Computed values

CsSb(BO3)2 (space group #148); HSE06 hybrid DFT; calculated smallest valence-to-conduction band separation at the same k-point 5.96 eV; D_calc 4.25 g cm⁻³
BaPtH4 (space group #83); HSE06 hybrid DFT; calculated smallest valence-to-conduction band separation at the same k-point 1.41 eV
Rb2PtTe2 (space group Immm); HSE06 hybrid DFT; calculated smallest valence-to-conduction band separation at the same k-point 2.29 eV
LuYSnI2 (space group #10); HSE06 hybrid DFT; calculated smallest valence-to-conduction band separation at the same k-point 0.33 eV